Computed values

| formula | space group | case | theory | remark | result |
|---|---|---|---|---|---|
| Ba2CuWO6 | I4/mmm | (112) surface, ending in half a plane of O over O | r2SCAN | - | shift of the outer O atoms toward the vacuum, relative to the slab midplane -0.12 Å |
| BaTiO3(100) (P4mm) covered by HoTl(110) (Pm-3m) | - | - | r2SCAN+rVV10 | - | minimum atom–atom distance between film and substrate 2.30 Å; interfacial dipole shift -0.31 eV |
| Ge2Sb2Te5(0001) (P-3m1) covered by Zn2SiO4(21-31) (R-3) | - | - | r2SCAN+rVV10 | - | work of separation (WoS) 0.453 J/m²; minimum atom–atom distance between film and substrate 2.66 Å; interfacial dipole shift 1.06 eV |
| ordered Cd0.75Zn0.25O | Pmn2_1 | p-type conduction | r2SCAN + spin-orbit coupling | The undoped crystal's own electrons and holes change the coefficient by 10 μV/K or more up to 10¹⁸ per cm³ at 300 K, up to 10¹⁹ at 600 K and up to 10²⁰ at 900 K, and the second set's often at heavier doping and lower temperature too. Those values, of which some even have their sign reversed, hang on the gap, and on giving electrons and holes the same relaxation time. r2SCAN usually makes a gap too narrow. HSE06 gives these bands a gap of 1.29 eV | maximum PF/τ at 300 K 11 ×10¹⁰ W/(m K² s); maximum PF/τ at 600 K 32 ×10¹⁰ W/(m K² s); maximum PF/τ at 900 K 48 ×10¹⁰ W/(m K² s) |
| Pd2Pt5In | Pbam | - | r2SCAN | - | electric field gradient V_zz at Pd 2.01 ×10²¹ V/m²; magnitude of C_Q(Pd) 32.1 MHz; highest nuclear quadrupole resonance frequency of palladium 9.50 MHz; electric field gradient V_zz at In -2.42 ×10²¹ V/m²; EFG asymmetry parameter η at the In site 0.33 |
| Sr2Pt2Sn | C2/c | - | vdW-DF-cx | doubtful: it includes the strain energy of another functional's geometry | formation energy -0.88 eV atom⁻¹ |
| Na3Ga3VO8 | C2/m | - | r2SCAN+U | - | formation energy -2.17 eV atom⁻¹ |
| LaBi4Fe5O15 | P1 | - | HSE06, on the structure from r2SCAN+U | - | ion-clamped dielectric constant 6.15 |
| Y2MnO2Se2 | P-4m2 | - | r2SCAN and HSE06 | - | stiffness matrix element C11 169 GPa; stiffness matrix element C12 43.3 GPa; stiffness matrix element C13 43.9 GPa; stiffness matrix element C33 110 GPa; stiffness matrix element C44 25.4 GPa; stiffness matrix element C66 47.9 GPa |
| V2Ru | Cmcm | - | r2SCAN | - | formation energy -0.36 eV atom⁻¹ |
| Y3O4Br | Cmcm | point defect N_O, Wyck. 8f, x/a = 0, y/b = 0.27, z/c = 0.09 | HSE06 | - | (+2/+3) CTL above the VBM 0.84 eV; (+2/+3) CTL below the CBM 4.93 eV; (-1/0) CTL above the VBM 2.30 eV; (-1/0) CTL below the CBM 3.48 eV |
| Y12Ga9Ge11 | Amm2 | - | r2SCAN | - | mean atomic volume 20.8 Å³ per atom |
| Ta2NbRu | P4/mmm | - | r2SCAN | - | minimum tantalum–niobium bond distance d_min 2.79 Å; minimum tantalum–ruthenium bond distance d_min 2.79 Å |
| Sr2PdGa10 | I4/mmm | - | PBEsol | - | calculated energy band gap 0.00 eV |
| Ag15InSn7TcSe8S16 | P1 | - | r2SCAN+rVV10 | - | maximum atomic magnetic moment μ_max 3.03 μB; magnetisation μ_0M 0.00 T; FM stabilisation energy against the most favourable competing order -4 meV per magnetic atom |
| parawollastonite (CaSiO3) | P21/c | interstitial O | r2SCAN with HSE06 band edges | - | 0–0 transition energy for electron capture starting from charge state 0 3.59 eV |